Computed values

According to r²SCAN+rVV10, the (102) surface of LiSrAs in Pnma has a surface energy of 0.88 J/m². According to r²SCAN+U+rVV10, the (001) surface of NaNi2AlO6 in P1 (no spin) (remark: may be polar) has a surface energy of 0.50 J/m². According to DFT (r2SCAN), a (10-11) slab of nickel monophosphide in P6_3/mmc, No. 194 (non-spin-polarized) (remark: perhaps lowered by a distortion) has a surface energy of 1.05 J/m². At the r²SCAN+rVV10 level, a (01-1) slab of Au3(NO2)4(NO3)16As in P-1, No. 2 shows a surface energy of 0.15 J/m². According to hybrid DFT (HSE06), the (001) surface of HfB in Cmcm (11.2 Å film) (remark: doubtful: it includes the strain energy of another functional's geometry) has a surface energy of 2.87 J/m². According to DFT (r2SCAN), a (123) slab of Co5Al6 in Immm, No. 71 has a surface energy of 2.17 J/m². According to DFT (LDA), a (010) slab of Ga4N3As in Cm, No. 8 (slab thickness = 6.7 Å) (remark: doubtful: it includes the strain energy of another functional's geometry) has a surface energy of 0.76 J/m². At the DFT (r2SCAN) level, a (10-10) slab of Mo15S19 in P6_3/m, No. 176 (outermost layer S (out of MoS), subsurface 2 S, 2 Mo (out of 3 Mo), Mo (out of 3 Mo), 2 S, Mo (out of MoS) and 2 S) shows a surface energy of 0.39 J/m². At the HISS level, the (010) surface of InAlS2 in Ima2 (4.5 Å film) (remark: doubtful: it includes the strain energy of another functional's geometry) shows a surface energy of 0.50 J/m². According to r²SCAN+rVV10, a (102) slab of AgZn2AlTe4 in I-42m, No. 121 has a surface energy of 0.45 J/m². According to DFT (r2SCAN), a (130) slab of Bi2TeO6 in Cmce, No. 64 has a surface energy of 0.97 J/m². According to DFT (r2SCAN), a (111) slab of Ta4Mo3Fe in Pmmm, No. 47 has a surface energy of 3.05 J/m². At the DFT (r2SCAN) level, the (114) surface of TaBO4 in I41/a shows a surface energy of 0.66 J/m². At the SevenNet-l3i5 (machine-learned potential) level, a (0001) slab of Zn4Al3 in P6_3/m, No. 176 (slab thickness = 6.9 Å) shows a surface energy of 0.49 J/m². At the r²SCAN+rVV10 level, the (102) surface of Ga2GeS in I-42d shows a surface energy of 0.85 J/m². At the DFT-PBEsol level, a (010) slab of Pb3Sn2S2Te3 in Cm, No. 8 (slab thickness = 6.5 Å) shows a surface energy of 0.45 J/m². At the r²SCAN+U level, a (11-1) slab of Ba4Mn3Hf(PO4)8 in C2/m, No. 12 shows a surface energy of 0.73 J/m². According to DFT (r2SCAN), a (11-22) slab of Y3CuGeS7 in P6_3, No. 173 has a surface energy of 0.73 J/m². At the DFT (LDA) level, a (110) slab of Mg3VRh4 in P4/mmm, No. 123 (slab thickness = 6.5 Å) (remark: doubtful: it includes the strain energy of another functional's geometry) shows a surface energy of 2.15 J/m². According to DFT (r2SCAN), the (0001) surface of Mn2Ga2Si in P-3m1 (14.9 Å film) has a surface energy of 1.54 J/m². According to DFT (r2SCAN), a (10-11) slab of BaSr3In6Ga2Ge15 in R3, No. 146 has a surface energy of 0.66 J/m². At the hybrid DFT (HSE06) level, a (100) slab of zinc telluride in P4_2/mnm, No. 136 (slab thickness = 18.5 Å) shows a surface energy of 0.16 J/m². Experiment gives ZnTe (F-43m) a surface energy of 0.56 J/m² ((110) face, fracture energy, fracture experiments). According to DFT (r2SCAN), the (011) surface of Ti15VO24 in P1 has a surface energy of 1.28 J/m². According to DFT-PBEsol, a (100) slab of K2CuO2 in I4/mmm, No. 139 (slab thickness = 7.7 Å) has a surface energy of 0.42 J/m². According to DFT (r2SCAN), a (01-12) slab of VMoC in P3m1, No. 156 has a surface energy of 2.76 J/m². At the r²SCAN+rVV10 level, the (0001) surface of W3Se4S2 in P-6m2 (ending in Se over W, Se and S) shows a surface energy of 0.13 J/m². According to DFT (r2SCAN), a (110) slab of Mg13In4Al12 in I-43m, No. 217 has a surface energy of 0.66 J/m². At the DFT (r2SCAN) level, a (100) slab of MnNi in P2_1/m, No. 11 shows a surface energy of 1.95 J/m². At the r²SCAN+rVV10 level, a (10-10) slab of CsSnH3 in R3m, No. 160 shows a surface energy of 0.14 J/m². According to DFT (r2SCAN), the (1-10) surface of KAlAs2O7 in P-1 (ending in 2 O over 2 O and Al) has a surface energy of 0.72 J/m². At the DFT (LDA) level, a (11-20) slab of SrCuAs in P-6m2, No. 187 (slab thickness = 8.3 Å) (remark: doubtful: it includes the strain energy of another functional's geometry) shows a surface energy of 1.01 J/m². At the DFT (r2SCAN) level, a (100) slab of TiSi39C40 in Pm, No. 6 shows a surface energy of 3.44 J/m².